{"compound": "Bi2Se3/HfNBr bilayer", "method": "r²SCAN+rVV10 with HSE06 band edges", "remark": "this method failed a lab check: barrier for holes", "hole barrier from the lower sheet into the upper [eV]": -0.667}
{"compound": "tetragonal Gd4O5", "space_group": "I4cm", "method": "r²SCAN+rVV10", "volume [Å³/atom]": 17.4}
{"compound": "monoclinic IrY3I3", "space_group": "P2_1/m", "method": "r²SCAN+rVV10", "elastic constant (C11) [GPa]": 50.4, "elastic constant (C12) [GPa]": 21.8, "elastic constant (C13) [GPa]": 9.5, "elastic constant (C22) [GPa]": 62.0, "elastic constant (C23) [GPa]": 13.7, "elastic constant (C33) [GPa]": 60.4}
{"compound": "SrLa2O4", "space_group": "Cmcm", "method": "DFT-r2SCAN", "bulk over shear modulus": 3.86, "longitudinal sound speed [km/s]": 4.80, "transverse sound speed [km/s]": 2.11, "mean sound speed [km/s]": 2.38, "Debye temperature [K]": 273, "minimum lattice thermal conductivity [W/(m K)]": 0.75}